Computed values

formula & symmetry & theory & energy spacing of the two uppermost valence bands [eV] \\
\hline
Ba2BrF3 & P-3m1, trigonal & r2SCAN & 0.00 \\
C6H8N6 & C2/c & r2SCAN+rVV10 & 0.00 \\
HgI2O2Sr2 & C2/m, monoclinic & r2SCAN+rVV10 & 0.14 \\
O7Pr3Ta & Cmcm, orthorhombic & r2SCAN & 0.03 \\
AgAlGeSe4 & I-4, tetragonal & r2SCAN+rVV10 & 0.37 \\
AcBaF5 & C2/c, monoclinic & r2SCAN & 0.09 \\
AgCl3Pd & C2/m, monoclinic & r2SCAN+rVV10 & 0.02 \\
Br3La5O10Se2 & C2/m, monoclinic & r2SCAN & 0.02 \\
CaK2O7Ta2 & I4/mmm, tetragonal & r2SCAN & 0.00 \\
CuGaGeTe4 & I-4, tetragonal & r2SCAN+rVV10 & 0.00 \\
Sr3Ca3SnS8 & R-3m & r2SCAN+rVV10 & 0.00 \\
Ag2W2O7 (silver ditungstate) & P-1, triclinic & r2SCAN & 0.16 \\